Calculated properties

Cd₃STe₂ (I4̄m2) was studied in PBEsol, where its me* equals 0.06 m_0.